K3Pr2HoS6 (C2/m) by r2SCAN+rVV10 -> d_NN(Ho–S) 2.76 Å, d_NN(Pr–S) 2.87 Å, d_NN(K–S) 3.16 Å
wolframite-type scandium orthoniobate, hydrogen in an interstitial position (H_i), at the chemical potential limit most favorable to the defect by r2SCAN with HSE06 band edges (remark: further charges may be stable) -> E_form at the VBM (q = +1) -2.46 eV, E_form at the VBM (q = 0) 1.90 eV
Mn2CoSi (I4/mmm, No. 139) by r²SCAN -> single-crystal elastic constant C11 314 GPa, single-crystal elastic constant C12 92.2 GPa, single-crystal elastic constant C13 115 GPa, single-crystal elastic constant C33 215 GPa, single-crystal elastic constant C44 137 GPa, single-crystal elastic constant C66 88.8 GPa
Cs3TlTe2O8 (P-3m1, No. 164) by r²SCAN -> principal component of the electric field gradient at the thallium site -2.65 ×10²¹ V/m², quadrupole asymmetry parameter for thallium 0.00, principal component of the electric field gradient at the tellurium site -3.97 ×10²¹ V/m², quadrupole asymmetry parameter for tellurium 0.00